Computed values

When Al4 Mo3 N6 O3 [P321] is calculated with r²SCAN, the computed energy gap is 1.81 eV.